DFT results

weberite-type Gd<sub>3</sub>NbO<sub>7</sub> [C222<sub>1</sub>]; r²SCAN; largest spin moment within a sphere 6.87 μB; mean spin splitting in the top 1 eV of filled states 0.012 eV; mean spin splitting in the bottom 1 eV of empty states 0.006 eV; best other order less best altermagnet 0.1 meV per magnetic atom